r²SCAN+U gives trigonal Li₂Mn₉GeO₁₂ (P3m1, #156) a modulus of elasticity in shear of 27 GPa and a Young modulus of 74 GPa. r2SCAN meta-GGA gives Heusler ScPd2Al (Fm-3m) a modulus of elasticity in shear of 43.6 GPa, a Young modulus of 119 GPa, a Poisson ratio of 0.36, a D_calc of 7.41 g/cc, a B of 143 GPa and a universal anisotropy index A^U of 0.48. r2SCAN meta-GGA predicts that tetragonal NdIr₂Ge₂ (P4/nmm, #129) has a modulus of elasticity in shear of 58.3 GPa, a Young modulus of 157 GPa, a Poisson ratio of 0.35, a D_calc of 12.2 g/cc, a B of 169 GPa and a universal anisotropy index A^U of 0.06. r2SCAN meta-GGA predicts that orthorhombic V₆W₅Al (Immm, #71) has a modulus of elasticity in shear of 88.0 GPa, a Young modulus of 235 GPa, a Poisson ratio of 0.34, a D_calc of 12 g/cc, a B of 239 GPa and a universal anisotropy index A^U of 0.14. r²SCAN+rVV10 predicts that sulvanite-type Cu₃TaTe₄ has a modulus of elasticity in shear of 25.0 GPa, a Young modulus of 61.5 GPa, a Poisson ratio of 0.23, a D_calc of 7.12 g/cc, a B of 38.1 GPa and a universal anisotropy index A^U of 0.01. r2SCAN meta-GGA predicts that tetragonal Sc₂FePt₉ (P4/mmm, #123) has a modulus of elasticity in shear of 97.5 GPa, a Young modulus of 256 GPa, a Poisson ratio of 0.31, a D_calc of 17.1 g/cc, a B of 228 GPa and a universal anisotropy index A^U of 0.34. r2SCAN meta-GGA predicts that tetragonal Pd₂PtCu₅ (I4/mmm, #139) has a modulus of elasticity in shear of 53.5 GPa, a Young modulus of 146 GPa, a Poisson ratio of 0.37, a D_calc of 11.7 g/cc, a B of 181 GPa and a universal anisotropy index A^U of 3.0. r2SCAN meta-GGA gives L10 MnGa a modulus of elasticity in shear of 67 GPa and a Young modulus of 165 GPa. r2SCAN meta-GGA gives triclinic Ba₂Cu₇(AsO₄)₆ (P1̄, #2) a modulus of elasticity in shear of 38.6 GPa, a Young modulus of 99.9 GPa, a Poisson ratio of 0.29, a D_calc of 5.13 g/cc, a B of 78.4 GPa and a universal anisotropy index A^U of 0.71. r2SCAN meta-GGA gives tetragonal BaAl₂H₈ (P4/mnc, #128) a modulus of elasticity in shear of 21 GPa and a Young modulus of 52 GPa. r²SCAN+rVV10 predicts that FeTa2S6 (Cm) has a modulus of elasticity in shear of 29.2 GPa, a Young modulus of 73.7 GPa, a Poisson ratio of 0.26, a D_calc of 6.13 g/cc, a B of 37.0 GPa and a universal anisotropy index A^U of 5.6. r²SCAN+rVV10 gives C9H16ClCuNO8 (P-1) a modulus of elasticity in shear of 7.2 GPa, a Young modulus of 19.5 GPa, a Poisson ratio of 0.36, a D_calc of 1.78 g/cc, a B of 20.3 GPa and a universal anisotropy index A^U of 2.9. r²SCAN+rVV10 predicts that trigonal ordered CdSe₀.₅S₀.₅ (P3m1, #156) has a modulus of elasticity in shear of 14.8 GPa, a Young modulus of 41.0 GPa, a Poisson ratio of 0.38, a D_calc of 5.23 g/cc, a B of 57.9 GPa and a universal anisotropy index A^U of 0.23. r²SCAN+rVV10 predicts that triclinic C₃H₁₄AgClN₆OS₃ (P1̄, #2) has a modulus of elasticity in shear of 8.0 GPa, a Young modulus of 20.8 GPa, a Poisson ratio of 0.30, a D_calc of 2.06 g/cc, a B of 15.1 GPa and a universal anisotropy index A^U of 2.0. DFT (PBEsol) gives tetragonal CoPd₃S₄ (P4₂/m, #84) a modulus of elasticity in shear of 28 GPa and a Young modulus of 78 GPa. r²SCAN+D4 gives GaVO4 (C2221) a modulus of elasticity in shear of 14 GPa and a Young modulus of 24 GPa.